DFT results

We ran r²SCAN+D3(BJ) on orthorhombic Br₆CaHf (space group Pmma) and found that its unit-cell volume is 435.0 Å³ and its number of atoms in the cell is 16.

We ran DFT (r2SCAN) on Mg6In2N (space group P4/mmm) and found that its unit-cell volume (9 atoms) is 170.5 Å³.

We ran PET-OMat-S (machine-learned potential) on cubic Co₄HfSc (space group F4̄3m) and found that its unit-cell volume (Z = 4) is 321.2 Å³ and its volume per atom is 13.38 Å³.

We ran DFT-PBEsol on V2GaN (space group P63/mmc) and found that its unit-cell volume is 91.04 Å³ and its number of formula units Z is 2.

When cubic BRu₃Ta (space group Pm3̄m) is calculated with DFT-PBE, the unit-cell volume is 67.20 Å³ and the number of formula units Z is 1.

When tetragonal Mo₂TaTi (space group P4mm) is calculated with DFT-PBEsol, the unit-cell volume (4 atoms) is 63.80 Å³.

We ran r²SCAN+rVV10 on Cu2MoTe5 (space group P-1) and found that its unit-cell volume (64 atoms) is 1717 Å³.

We ran SevenNet-l3i5 (machine-learned potential) on orthorhombic Ag₂GeS₄Si (space group Fmm2) and found that its unit-cell volume is 712.3 Å³ and its number of formula units Z is 4.

We ran DFT (r2SCAN) on hexagonal GaMgPt (space group P6₃/mmc) and found that its unit-cell volume is 96.78 Å³, its number of formula units Z is 2 and its volume per atom is 16.13 Å³.

We ran SevenNet-0 (machine-learned potential) on Li3AgCl4 (space group I-42m) and found that its unit-cell volume (16 atoms) is 365.1 Å³ and its volume per atom is 22.82 Å³.

We ran r²SCAN+rVV10 on wurtzite InAs (space group P63mc) and found that its unit-cell volume is 112.5 Å³, its number of atoms in the cell is 4 and its volume per atom is 28.12 Å³.

We ran DFT (r2SCAN) on cubic CCuNi₃ (space group Pm3̄m) and found that its unit-cell volume is 51.10 Å³ and its number of atoms in the cell is 5.

When monoclinic Au₃In₃Ni₄ (space group P2/m) is calculated with DFT-PBEsol, the unit-cell volume (Z = 1) is 163.5 Å³.

When orthorhombic Nb₅Sn (space group Cmmm) is calculated with DFT-PBEsol, the unit-cell volume (Z = 2) is 216.3 Å³.

We ran PBEsol+D3(BJ) on stannite Cu2ZnGeS4 (space group I-42m) and found that its unit-cell volume (16 atoms) is 286.0 Å³.

When alpha-magnesium chloride (space group R3̄m) is calculated with DFT (LDA), the unit-cell volume (hexagonal axes) is 188.3 Å³, the number of atoms in the cell is 9 and the volume per atom is 20.92 Å³.